Computed values

Crystal & Method & Result \\
\hline
Fm3̄m Cu (111)/P6₃mc Ru₇B₃ (0001) interface & r2SCAN+rVV10 & work of separation 3.86 J/m²; shortest distance across 2.46 Å; contact potential 0.297 eV \\
Fm3̄m ZrO₂ (110)/C2/c Nb₂O₅ (100) interface & r2SCAN+rVV10 & work of separation 2.15 J/m²; shortest distance across 1.93 Å; interface dipole -2.77 eV \\